1. Li4Mn3Ga2Te9 [C2], (001) surface: DFT (r2SCAN) γ_surf 0.25 J/m²
2. La6Bi2Sb3Se(001) surface [C2/m, no. 12], terminated by a half-occupied layer of Se over La: r2SCAN+rVV10 γ_surf 1.21 J/m²
3. ScGeO(102) surface [P4/nmm, no. 129]: DFT (PBEsol) γ_surf 1.03 J/m²
4. RbAu [Pm-3m], (211) surface, ending in RbAu over RbAu: DFT (r2SCAN) γ_surf 0.23 J/m²
5. Au5Bi2Sb4 [P-3m1], (01-11) surface: r2SCAN+D4 γ_surf 0.57 J/m²
6. NaYbS2(0001) surface [R-3m, no. 166], terminated by a half-occupied layer of Na over S: DFT (r2SCAN) γ_surf 0.58 J/m²
7. ScHfNi(001) surface [Pnma, no. 62], film thickness 7.6 Å: PET-OMat-S (machine-learned potential) γ_surf 1.51 J/m²
8. β-Al2TiO5(011) surface: DFT (r2SCAN) γ_surf 0.98 J/m²
9. Mg2HgCdSe4(001) surface [P-4m2, no. 115]: r2SCAN+rVV10 (remark: may be polar) γ_surf 1.33 J/m²
10. TiNbPdZn [P4mm], (110) surface, 5.9 Å film: DFT (r2SCAN) γ_surf 1.91 J/m²
11. NbMn2AlC2(10-10) surface [P63/mmc, no. 194]: DFT (r2SCAN) γ_surf 1.57 J/m²
12. YNi2InO7(010) surface [Imma, no. 74], spin-paired calculation: r2SCAN+U γ_surf 1.98 J/m²